| compound | symmetry | theory | remark | result |
|---|---|---|---|---|
| C24H24MnN6O10 | #2 | r²SCAN+rVV10 shifted to the HSE06 gap | - | n (λ = 589 nm, E at 17° to a) 1.55; n(589 nm) at 39° from the b axis 1.85; refractive index (589 nm, 22° from c) 1.91 |
| Fe14ZnAl | P4/mmm | r²SCAN + SOC | - | net spin magnetization 2.20 T |
| Pd2B | Pnnm | r2SCAN meta-GGA | - | imaginary part of the interband dielectric function at 0.5 eV 11; imaginary part of the interband dielectric function at 0.75 eV 8.9; imaginary part of the interband dielectric function at 1 eV 8.4; imaginary part of the interband dielectric function at 1.25 eV 7.8; imaginary part of the interband dielectric function at 1.5 eV 9.4; imaginary part of the interband dielectric function at 2 eV 11 |
| SrZnSi | P63/mmc | HISS | without LO-TO splitting | top zone-centre optical mode 302 cm^-1 |
| HfZrIr2Sb2 | #6 | r2SCAN meta-GGA | - | CBM effective mass 0.46 m_0 |
| C7H6P2 | P21 | TASK | doubtful | CBM effective mass 3.74 m_0 |
| NaCuMnCl5 | #15 | r²SCAN+U+rVV10 | - | mean atoms-in-molecules (AIM) basin volume for Na 9.5 Å^3; mean atoms-in-molecules (AIM) basin volume for Cu 13.9 Å^3; mean atoms-in-molecules (AIM) basin volume for Mn 14.1 Å^3; mean atoms-in-molecules (AIM) basin volume for Cl 31.6 Å^3 |
| Ba2PtIrO6 | #12 | r2SCAN meta-GGA | - | average net Bader charge per Ba atom 1.59 e; average net Bader charge per Pt atom 0.97 e; average net Bader charge per Ir atom 2.14 e; average net Bader charge per O atom -1.05 e |